CdHgTe2 (R3m) by PET-MAD-S 1.6 (machine-learned potential) -> volume of the conventional unit cell (hexagonal axes) 424.4 Å³, number of atoms in the cell 12, volume per atom 35.36 Å³
cubic SrTiO₃ by DFT (PBEsol) -> cell volume 59.13 Å³, number of formula units Z 1, volume per atom 11.83 Å³
TiTaAlC (P6₃mc) by BEEF-vdW -> unit cell volume 113.2 Å³, number of atoms in the cell 8, volume per atom 14.15 Å³
TiNi₆Si (Fm3̄m) by r2SCAN meta-GGA -> unit cell volume (32 atoms) 347.5 Å³
2H-Si by modified Tersoff (force field) -> unit cell volume (4 atoms) 80.21 Å³
Co₂CuPtRu₂Si₆ (Pm) by MACE-MPA-0 (machine-learned potential) (remark: doubtful: it relaxed to a cell whose proportions differ from the given one's by over 8%) -> volume of the conventional unit cell 171.1 Å³, number of atoms in the cell 12, volume per atom 14.26 Å³
ordered Hf₀.₅Zr₀.₅N (R3̄m) by PET-OMat-S (machine-learned potential) -> unit-cell volume (hexagonal axes, 12 atoms) 142.9 Å³
Pr₂CoCrO₆ (R3̄) by HSE06 hybrid DFT -> volume of the conventional unit cell (hexagonal axes, Z = 3) 330.1 Å³
BaCaCoNaN (Imma) by SevenNet-0 (machine-learned potential) -> volume of the unit cell (20 atoms) 462.5 Å³
Cd₇SSe₆ (Imm2) by PBE+D3(BJ) -> volume of the conventional unit cell 791.8 Å³, number of atoms in the cell 28, volume per atom 28.28 Å³
simple cubic As by r2SCAN+rVV10 -> unit cell volume 19.94 Å³, number of atoms in the cell 1
CaPaTaS₆ (P3̄1c) by r2SCAN+rVV10 -> unit cell volume 442.6 Å³, number of atoms in the cell 18, volume per atom 24.59 Å³
Tl₂InVF₆ (P1̄) by r2SCAN+U -> cell volume (10 atoms) 178.7 Å³
Fe₅Si₂P (I4/mcm) by r2SCAN meta-GGA -> cell volume V (Z = 4) 369.0 Å³
LaCN₂Br (P2₁/m) by AM05 -> cell volume V (Z = 2) 166.9 Å³
KNa₃MoO₅ (C2/m) by r2SCAN meta-GGA -> unit cell volume (Z = 4) 581.2 Å³, volume per atom 14.53 Å³
chalcopyrite ZnSiP₂ (I4̄2d) by r2SCAN meta-GGA -> volume of the unit cell (16 atoms) 302.2 Å³
Zn3O(SO4)2 (P21/m) by r2SCAN+rVV10 -> cell volume V 339.4 Å³, number of formula units Z 2
YAgS2 (C2/m) by HSE06 hybrid DFT -> volume of the unit cell 376.9 Å³, number of atoms in the cell 16
PbSiCSn (C2) by r2SCAN meta-GGA -> volume of the conventional unit cell 337.2 Å³, number of atoms in the cell 16
Ta₃HfO₈ (Pmmm) by r2SCAN meta-GGA -> cell volume 124.3 Å³, number of atoms in the cell 12
Bi8PdRh3 (C2/m) by DFT (PBEsol) -> volume of the unit cell (Z = 2) 567.5 Å³, volume per atom 23.64 Å³
ordered Si₄Sn₂.₅Ge₀.₅C (Amm2) by DFT (PBEsol) -> volume of the unit cell 672.5 Å³, number of atoms in the cell 32, volume per atom 21.02 Å³
InWN₃ (R3m) by r2SCAN meta-GGA -> conventional cell volume (hexagonal axes) 186.8 Å³, number of formula units Z 3, volume per atom 12.45 Å³
SiGe₂ (Imm2) by DFT (PBEsol) -> unit cell volume 261.1 Å³, number of atoms in the cell 12, volume per atom 21.76 Å³
L12 ScAl₃ by DFT (PBE) -> unit-cell volume 69.10 Å³, number of formula units Z 1, volume per atom 17.27 Å³
NiCuAl₂ (P4/mmm) by r2SCAN meta-GGA -> conventional cell volume 49.11 Å³, number of atoms in the cell 4
La2Pt4Bi (P4/mmm) by DFT (PBE) -> unit-cell volume (7 atoms) 163.9 Å³
Cu₂ZrTe₃ (C2/m) by DFT (PBEsol) -> cell volume V 577.0 Å³, number of formula units Z 4
3C-GeC by WC -> volume of the unit cell (Z = 4) 96.24 Å³, volume per atom 12.03 Å³
Cu₂BeSnS₄ (I4̄2m) by r2SCAN+rVV10 -> conventional cell volume (16 atoms) 289.8 Å³
Na₄Bi₃TaO₁₂ (R3̄) by r2SCAN meta-GGA -> conventional cell volume (hexagonal axes, 120 atoms) 1678 Å³